Simulation summary

1. tetragonal CsRbNa2S2 in P4mm: r2SCAN volume of the conventional unit cell 174.4 Å³, number of formula units Z 1
2. tetragonal Ga2AlAsSb2 in I-4m2: PBEsol volume of the conventional unit cell 255.9 Å³, number of atoms in the cell 12, volume per atom 21.32 Å³
3. tetragonal TiBe12 in I4/mmm: r2SCAN volume of the conventional unit cell 222.8 Å³, number of formula units Z 2
4. tetragonal AgFeNbO4 in P4_122: PBE+U volume of the conventional unit cell (Z = 4) 371.0 Å³
5. RbCu2VS4 in Ama2: BLYP volume of the conventional unit cell (32 atoms) 831.0 Å³, volume per atom 25.97 Å³
6. trigonal Mg2Hg2Se3Te in P3m1: PBEsol volume of the conventional unit cell 232.9 Å³, number of formula units Z 1
7. LaYTa2O8 in P2: PBEsol volume of the conventional unit cell (Z = 1) 154.2 Å³
8. rhombohedral BeHgZn2Se4 in R3m: r2SCAN volume of the conventional unit cell (hexagonal axes) 549.0 Å³, number of formula units Z 3
9. orthorhombic MnRuZn4 in Immm: PBEsol (remark: not the ground state) volume of the conventional unit cell (12 atoms) 159.7 Å³, volume per atom 13.31 Å³
10. trigonal AsTeI in P-3m1: r2SCAN+rVV10 volume of the conventional unit cell (6 atoms) 192.7 Å³, volume per atom 32.11 Å³
11. tetragonal Cr2FeRuN in P4/mmm: PET-OMat-S (machine-learned potential) volume of the conventional unit cell 53.86 Å³, number of atoms in the cell 5, volume per atom 10.77 Å³
12. cubic ScTi3N4 in Pm-3m: PBEsol volume of the conventional unit cell 77.50 Å³, number of atoms in the cell 8